Computed values

According to r²SCAN+U, FO5V3 (space group Pc) has an enthalpy of formation of -2.61 eV per atom. According to r²SCAN, PdSi3Sr2Zn4 (space group P-4m2) has an enthalpy of formation of -0.40 eV per atom.